DFT results

According to PBEsol+U, V2CO (space group P-6m2) has a unit-cell volume of 36.11 Å³, a number of atoms in the cell of 4 and a volume per atom of 9.028 Å³.